{"compound": "CuLiO2", "space_group": "R-3m", "method": "harmonic phonons (r²SCAN+U, with PBEsol+U's Born charges)", "lowest optical phonon at Γ (negative if imaginary) by r2SCAN+U [cm⁻¹]": 248, "highest phonon at Γ without the LO shift by r2SCAN+U [cm⁻¹]": 534, "lowest phonon among the waves that double the cell (negative if imaginary) by r2SCAN+U [cm⁻¹]": 84, "most imaginary phonon (negative, or 0 if there is none) by r2SCAN+U [cm⁻¹]": 0, "top of the phonon spectrum by r2SCAN+U [cm⁻¹]": 584, "mean phonon frequency by r2SCAN+U [cm⁻¹]": 361}